Simulation summary

Crystal  Symmetry  Case  Theory  Remark  Result
hexagonal BiO19Ta7  P-6c2  native Bi interstitial  r²SCAN with HSE06 band edges  further charges may be stable  zero-phonon transition energy for hole capture by the q = +1 defect 3.24 eV; Franck–Condon shift for hole capture at charge +1 1.16 eV; average phonon energy for hole capture in charge state +1 45 meV; luminescence peak if a centre of charge +1 captures a hole radiatively 2.07 eV; photoluminescence linewidth at 300 K for recombination of a valence-band hole with the defect in charge state +1 0.64 eV
rhombohedral B6Ba2MgO12  R-3  Cr-on-Mg substitution  r²SCAN with HSE06 band edges  further charges may be stable  zero-phonon transition energy for hole capture by the q = 0 defect 4.82 eV; Franck–Condon shift for hole capture at charge 0 1.90 eV; average phonon energy for hole capture in charge state 0 69 meV; lower bound to the Huang-Rhys S factor for hole capture at a centre in charge state 0 27.3; luminescence peak if a centre of charge 0 captures a hole radiatively 2.92 eV
Ge3O4  P42/mbc  F on O's site, site 8g at 0.33 0.83 0.25  r²SCAN with HSE06 band edges  -  zero-phonon transition energy for hole capture by the q = -1 defect 1.68 eV; crossing-point barrier for nonradiative multiphonon hole capture by the center in charge state -1 0.05 eV
wurtzite gallium nitride  P63mc  Cr-on-Ga substitution  HSE06  -  zero-phonon transition energy for hole capture by the q = 0 defect 2.07 eV; Franck–Condon shift for hole capture at charge 0 0.72 eV; average phonon energy for hole capture in charge state 0 76 meV; lower bound to the Huang-Rhys S factor for hole capture at a centre in charge state 0 9.5; crossing-point barrier for nonradiative multiphonon hole capture by the center in charge state 0 0.63 eV; luminescence peak if a centre of charge 0 captures a hole radiatively 1.35 eV